tetragonal NaIrB [P4/nmm, No. 129] / DFT (r2SCAN) / cell volume (Z = 2): 92.10 Å³
InAl4PAs4 [Imm2] / GFN1-xTB (tight binding) / cell volume: 450.5 Å³ / number of formula units Z: 2 / volume per atom: 22.52 Å³